Within DFT (PBEsol), Cu2In intermetallic [#63] is found to have a unit-cell volume of 176.6 Å³ and a number of atoms in the cell of 12.

zinc-blende cadmium selenide [#216] was studied in PBE+D3(BJ), where its unit-cell volume (8 atoms) equals 231.9 Å³ and its volume per atom equals 28.99 Å³.

GeSb2Se4 [#160] was studied in rev-vdW-DF2, where its unit-cell volume (hexagonal axes) equals 557.9 Å³ and its number of formula units Z equals 3.

SrYAl4 intermetallic [#216] was studied in r2SCAN meta-GGA, where its unit-cell volume (Z = 4) equals 520.1 Å³.

Within WC, magnesium germanide (MgGe2) [#166] is found to have a unit-cell volume (hexagonal axes, Z = 3) of 187.2 Å³.

CdHg2STe2 [#156] was studied in r2SCAN meta-GGA, where its unit-cell volume equals 191.9 Å³ and its number of formula units Z equals 1.

Within DFT (PBEsol), ZnGeNAs [#156] is found to have a unit-cell volume of 67.30 Å³ and a number of atoms in the cell of 4.

sodium lithium hafnium nitride (NaLiHfN2) [#156] was studied in r2SCAN meta-GGA, where its unit-cell volume (5 atoms) equals 60.60 Å³ and its volume per atom equals 12.12 Å³.

Within OFR2, 2H-zinc(II) sulfide is found to have a unit-cell volume of 77.16 Å³ and a number of atoms in the cell of 4.

Within DFT (PBEsol), zinc-blende tin carbide [#216] is found to have a unit-cell volume of 128.9 Å³ and a number of formula units Z of 4.

Within r2SCAN meta-GGA, silver hexafluoroaluminate [#12] is found to have a unit-cell volume of 257.4 Å³, a number of formula units Z of 2 and a volume per atom of 12.87 Å³.

wurtzite InN [P63mc] was studied in HSEsol, where its unit-cell volume equals 60.40 Å³, its number of formula units Z equals 2 and its volume per atom equals 15.10 Å³.

cesium thulium cadmium telluride (CsTmCdTe3) [#63] was studied in vdW-DF2, where its unit-cell volume (24 atoms) equals 976.1 Å³.

barium palladium phosphide (BaPdP) [#194] was studied in r2SCAN meta-GGA, where its unit-cell volume equals 146.4 Å³ and its number of formula units Z equals 2.

Within r2SCAN meta-GGA, scandium titanium manganese silicide (Sc2TiMnSi2) [#115] is found to have a unit-cell volume (6 atoms) of 104.2 Å³.

Within r²SCANh, Pb2AlSbO6 [#225] is found to have a unit-cell volume of 476.4 Å³ and a number of formula units Z of 4.

NiAs-type PtSn [P63/mmc] was studied in DFT (PBEsol), where its unit-cell volume equals 80.13 Å³, its number of atoms in the cell equals 4 and its volume per atom equals 20.03 Å³.

Within BEEF-vdW, WMo2STe3Se2 [#8] is found to have a unit-cell volume (Z = 2) of 446.7 Å³.

strontium hafnium lead oxide (Sr2HfPbO6) [#87] was studied in r2SCAN meta-GGA, where its unit-cell volume (Z = 2) equals 283.0 Å³ and its volume per atom equals 14.15 Å³.

Within EAM (force field), NiCu2Al intermetallic [#123] is found to have a unit-cell volume (Z = 1) of 51.77 Å³.

Rb15Ag8Tb8CuCl48 [#160] was studied in r2SCAN meta-GGA, where its unit-cell volume (hexagonal axes) equals 7279 Å³ and its number of atoms in the cell equals 240.

Within r2SCAN meta-GGA, cupric sulfide [#187] is found to have a unit-cell volume (6 atoms) of 100.7 Å³.

Ge3S2BrCl [#8] was studied in PET-OMat-S (machine-learned potential), where its unit-cell volume equals 399.6 Å³, its number of formula units Z equals 2 and its volume per atom equals 28.54 Å³.

Within DFT (PBEsol), Zr2GeSiO8 [C2/m] is found to have a unit-cell volume of 256.5 Å³ and a number of formula units Z of 2.